DFT results

| compound | space group | method | result |
|---|---|---|---|
| Co₂Pd₅Pt | I4/mmm | r²SCAN | average volume per atom 14.3 Å3/atom |
| Ba₂YCu₃O₇ | Pmmm | r²SCAN | spin magnetic moment μ_S on the copper atom 0.40 Bohr magnetons |